When interstitial H in orthorhombic MoWS4 [Cmm2, #35] is calculated with HSE06, the (+/0) level relative to the valence band maximum is 1.02 eV, the (+/0) level's depth below the conduction band minimum is 0.51 eV, the (0/−) level relative to the valence band maximum is 1.25 eV and the (0/−) level's depth below the conduction band minimum is 0.29 eV.